According to DFT (r2SCAN), KNbWO6 (Ima2) has a cohesive energy Ec including the spin-orbit interaction of 6.13 eV/atom.

According to DFT (r2SCAN), Sc2Hf2O7 (C2/m) has a cohesive energy Ec including the spin-orbit interaction of 7.29 eV/atom.